{"compound": "Sc2O2Se", "space_group": "P-3m1", "method": "HSE06", "theoretical bandgap [eV]": 2.1}